DFT results

formula  space group  method  remark  top zone-centre optical mode [cm^-1]
tetragonal InScN2  P-4m2, no. 115  PBE  without LO-TO splitting  572